DFT results

Task: estimate the PBEsol+DMFT result for N substituting for O in LiFeC2O6 in R-3 (1 in 24) (remark: not the ground state).
Answer: maximum long-time d-shell magnetic moment in the paramagnetic phase 4.728 μ_B and instantaneous d-shell moment (maximum over sites) 4.753 μ_B

Q: What does PBEsol+DMFT give for Cr₂TiVN₄ in Cm?
A: The maximum long-time d-shell magnetic moment in the paramagnetic phase is 2.558 μ_B and the instantaneous d-shell moment (maximum over sites) is 2.854 μ_B.

Task: estimate the PBEsol+DMFT result for CrCoB in Fmmm.
Answer: maximum long-time d-shell magnetic moment in the paramagnetic phase 0.324 μ_B and instantaneous d-shell moment (maximum over sites) 1.899 μ_B

Task: estimate the PBEsol+DMFT result for corundum-type V2O3 in R-3c.
Answer: maximum long-time d-shell magnetic moment in the paramagnetic phase 1.610 μ_B, instantaneous d-shell moment (maximum over sites) 2.056 μ_B and quasiparticle mass enhancement 4.788

Q: What does PBEsol+DMFT give for RuAg₃Co₂ in P3m1 (fixed RuNi₃Co₂ cell)?
A: The maximum long-time d-shell magnetic moment in the paramagnetic phase is 0.603 μ_B, the instantaneous d-shell moment (maximum over sites) is 1.532 μ_B and the quasiparticle mass enhancement is 1.716.

Q: What does PBEsol+DMFT give for Ni incorporated on the Ge sublattice (Ni_Ge) in Cu2Sb-type MnAlGe (12.5% Ni doping)?
A: The maximum long-time d-shell magnetic moment in the paramagnetic phase is 2.061 μ_B and the instantaneous d-shell moment (maximum over sites) is 2.644 μ_B.

Task: estimate the PBEsol+DMFT result for NbTeSe₄ in C2/c.
Answer: maximum long-time d-shell magnetic moment in the paramagnetic phase 0.444 μ_B, instantaneous d-shell moment (maximum over sites) 1.752 μ_B and quasiparticle mass enhancement 1.296

Q: What does PBEsol+DMFT give for Ta₂MoCB₂ in Pm?
A: The maximum long-time d-shell magnetic moment in the paramagnetic phase is 0.000 μ_B, the instantaneous d-shell moment (maximum over sites) is 1.721 μ_B and the quasiparticle mass enhancement is 1.029.

Q: What does PBEsol+DMFT give for Ti3AlB in Pm-3m?
A: The maximum long-time d-shell magnetic moment in the paramagnetic phase is 0.115 μ_B, the instantaneous d-shell moment (maximum over sites) is 1.603 μ_B and the quasiparticle mass enhancement is 1.182.

Task: estimate the PBEsol+DMFT result for WFe₂Ni in P4/mmm (external pressure of 5 GPa).
Answer: maximum long-time d-shell magnetic moment in the paramagnetic phase 0.594 μ_B, instantaneous d-shell moment (maximum over sites) 1.855 μ_B and quasiparticle mass enhancement 1.800

Q: What does PBEsol+DMFT give for MoSiC₂ in P3m1?
A: The maximum long-time d-shell magnetic moment in the paramagnetic phase is 0.176 μ_B, the instantaneous d-shell moment (maximum over sites) is 1.742 μ_B and the quasiparticle mass enhancement is 1.124.

Q: What does PBEsol+DMFT give for LuNi₄Au in F4̄3m?
A: The maximum long-time d-shell magnetic moment in the paramagnetic phase is 0.186 μ_B, the instantaneous d-shell moment (maximum over sites) is 1.016 μ_B and the quasiparticle mass enhancement is 1.765.